DFT results

formula  symmetry  system  functional  mean in-plane stress, positive in tension [GPa]
Al1 Fe3 In1 Si3  #2  -2% biaxial strain in the (001) plane  r2SCAN meta-GGA  -7.706